First-principles data

Compound; Symmetry; Method; g(EF) [per eV per atom]
Fe1 Nb1 Ti4; #12; r²SCAN; 0.96